According to r2SCAN, ZrAuZn3 [P21/m] has a states at the Fermi level per eV per atom of its element (Zr 4d) of 1.00, a states at the Fermi level per eV per atom of its element (Au 5d) of 0.056 and a states at the Fermi level per eV per atom of its element (Zn 3d) of 0.010.
According to r2SCAN with HSE06 band edges, Tb on Y's site in YMgInS4 [Imma] (remark: 4f levels left out) has a transition level above valence band (+1/0) of 0.10 eV and a transition level below conduction band (+1/0) of 1.62 eV.
According to PBEsol with the coupling to phonons, Ti2V3C5 [R-3m] has a Sommerfeld coefficient γ of 18.01 mJ/(mol K²).
According to r2SCAN+rVV10 with HSE06 band edges, a rock-salt lithium fluoride (100)/cubic magnesium sulfide (100) stack, coincidence cell 2 has a valence offset (film less substrate) of -4.93 eV and a conduction offset (film less substrate) of 3.08 eV.
At the r2SCAN level, Pt5Pd2Co2 [P-1] shows a field gradient's asymmetry (Pd) of 0.38.
According to r2SCAN+U+rVV10, Fe2H2Br7 [P1] has an electron density of states mass of 11 m_e, an effective density of conduction states at 300 K of 9.6e+20 per cm³, a distance to the next conduction band of its spin of 0.06 eV, a hole mass of 21 m_e, a hole density of states mass of 9.8 m_e and an effective density of valence states at 300 K of 7.8e+20 per cm³.
According to r2SCAN, Eu3Pt7B2 [R-3m] has a mean Bader charge (Eu) of 1.37 e, a mean Bader charge (Pt) of -0.68 e and a mean Bader charge (B) of 0.32 e.
At the r2SCAN+rVV10 level, CoSr2O3Cl [P4/nmm] (in the ferromagnetic phase) (remark: doubtful: the run may have ended in a false, metastable or unconverged electronic or spin state) shows a formation energy of -2.46 eV/atom.
At the r2SCAN+U level, 2H-AgNiO2 [P63/mmc] shows a mean interband ε2 from 800 to 2500 nm of 6.8.
According to r2SCAN+rVV10, P63/mmc MoS2(0001) on Pnnm CaCl2(100) has a work of separation of 0.13 J/m², a shortest distance across of 3.30 Å and an interface dipole of -0.49 eV.
At the r2SCAN+U level, Cr2FeCsO8 [P-3] shows an energy above hull of 0.0 meV/atom and a density of 3.49 g/cm³.
At the r2SCAN level, the (010) surface of Lu3BC3 [Cmcm] shows a work function of 3.30 eV.
At the r2SCAN level, Pt6Ca3SiB2 [R-3m] shows an interband ε2 (3 eV) of 9.8 and an interband ε2 (5 eV) of 6.5.
At the r2SCAN+rVV10 level, amorphous SiAlOx (Si:Al = 68:32) (remark: a learned potential made the glass; this method failed its lab check; its conductivities tend to be low) shows a Allen-Feldman thermal conductivity (600 K) of 1.10 W/(m K).
According to rVV10, Ta6TeS3 [Amm2] has a density of states within about 0.4 eV of the Fermi level of 0.573 states/eV per atom, a shear modulus (Hill average) of 38.38 GPa, a Young's modulus (Hill average) of 96.04 GPa, a highest zone-centre vibration of the computed cell of 290.2 cm⁻¹ and a Poisson's ratio (Hill average) of 0.251.
According to r2SCAN, W2LaTlO8 [I-4] has a volume of 15.5 Å³/atom.
According to r2SCAN, Zr2S3 [C2/m] has a density of states within about 0.2 eV of the Fermi level of 0.470 states/eV per atom.
At the r2SCAN+U level, GeVF5 [C2/c] shows a hole mass (at 11° from the normal to the bc plane) of 1.8 m_e, a hole mass (along b) of 9.4 m_e and a hole mass (at 11° from c) of 22 m_e.
According to HSE06 with spin–orbit coupling, Ga2MgTe4 [I-4] has a undoped conductivity over relaxation time (900 K) of 4.7e-05 ×10¹⁸ per Ω m s.
According to r2SCAN+rVV10, the (100) surface of Bi3Pr4 [I-43d] (2 Pr termination above 2 Bi) has a work function of 2.91 eV.
At the r2SCAN with spin–orbit coupling level, Ag6SiO8S [I41/amd] (remark: The undoped crystal's own electrons and holes change the coefficient by 10 μV/K or more up to 10¹⁹ per cm³ at 300 K, up to 10²⁰ at 600 K and up to 10²⁰ at 900 K, and the second set's often at heavier doping and lower temperature too. Those values, of which some even have their sign reversed, hang on the gap, and on giving electrons and holes the same relaxation time. r2SCAN usually makes a gap too narrow. HSE06 gives these bands a gap of 0.90 eV) shows a undoped conductivity over relaxation time (a, 300 K) of 0.22 ×10¹⁸ per Ω m s, a undoped conductivity over relaxation time (a, 600 K) of 1.3 ×10¹⁸ per Ω m s, a undoped conductivity over relaxation time (a, 900 K) of 3.0 ×10¹⁸ per Ω m s, a undoped conductivity over relaxation time (c, 300 K) of 0.27 ×10¹⁸ per Ω m s, a undoped conductivity over relaxation time (c, 600 K) of 1.7 ×10¹⁸ per Ω m s and a undoped conductivity over relaxation time (c, 900 K) of 4.0 ×10¹⁸ per Ω m s.
At the r2SCAN with HSE06 band edges level, Cd vacancy in CdZnS2 [P-4m2] (remark: further charges may be stable) shows a zero phonon line (electron capture at charge -1) of 1.36 eV, a relaxation energy (electron capture at charge -1) of 0.44 eV, a mean phonon energy (electron capture at charge -1) of 21 meV, a lower bound on the Huang Rhys factor (electron capture at charge -1) of 20.7, a classical barrier to nonradiative capture (electron capture at charge -1) of 0.48 eV and an emission peak if radiative (electron capture at charge -1) of 0.92 eV.
At the r2SCAN level, Sc5TaC4 [C2/m] shows a unscreened plasma energy of free electrons of 1.87 eV, a least unscreened plasma energy over polarisations of 1.35 eV, a lowest plasmon of 15.70 eV, a plasmonic quality −ε1/ε2 at 633 nm of 0.08, a sunlight absorbed by an opaque piece of 53 % and a daylight through a 10 nm film of 38 %.
At the r2SCAN level, IrRuZrHf [F-43m] shows a states at the Fermi level per eV per atom of its element (Hf 5d) of 0.41, a states at the Fermi level per eV per atom of its element (Zr 4d) of 0.51, a states at the Fermi level per eV per atom of its element (Ru 4d) of 0.48 and a states at the Fermi level per eV per atom of its element (Ir 5d) of 0.44.
According to r2SCAN, Ga3CuY2 [Pmm2] has a wavelength (dip in reflectance) of 400 nm and a reflectance (dip in reflectance) of 40 %.
At the r2SCAN+U level, Mn2VO4 [Cm] shows a hole mass (at 4° from the normal to the bc plane) of 2.9 m_e, a hole mass (at 4° from c) of 4.5 m_e and a hole mass (along b) of 7.5 m_e.
According to r2SCAN, ThNd2PN5 [I4/mcm] has a mean electron effective mass of 0.94 m_e.
At the r2SCAN+rVV10 with HSE06 band edges level, interstitial Se in In2TeSe2 [I41md] (remark: further charges may be stable) shows a zero phonon line (hole capture at charge -2) of 1.92 eV, a relaxation energy (hole capture at charge -2) of 0.37 eV, a mean phonon energy (hole capture at charge -2) of 13 meV, a lower bound on the Huang Rhys factor (hole capture at charge -2) of 27.7, a classical barrier to nonradiative capture (hole capture at charge -2) of 1.64 eV and an emission peak if radiative (hole capture at charge -2) of 1.55 eV.
At the r2SCAN level, Cs7O [P-6m2] shows a states at the Fermi level per eV per atom of its element (O 2p) of 0.054.
At the r2SCAN with HSE06 band edges level, an O_N center in AlScN2 [Pmc21] (Wyckoff position 2b at (0.5, 0.36, 0.1)) shows a unpaired electrons (charge +1) of 0.00, a unpaired electrons (charge 0) of 1 and a unpaired electrons (charge -1) of 0.00.
According to r2SCAN, Pd3LaSi [Imma] has a mean Bader charge (La) of 1.70 e, a mean Bader charge (Pd) of -0.72 e and a mean Bader charge (Si) of 0.45 e.
At the r2SCAN level, Ag2BaSi2 [I4/mmm] shows a volume of 21.8 Å³/atom.